DFT (r2SCAN) gives SrCaMg4Si2Sn2 (space group Amm2) a cell volume V of 494.2 Å³, a number of atoms in the cell of 20 and a volume per atom of 24.71 Å³. r2SCAN+rVV10 gives tetragonal Al1 Hf6 P2 (space group #140) a cell volume V (36 atoms) of 656.3 Å³.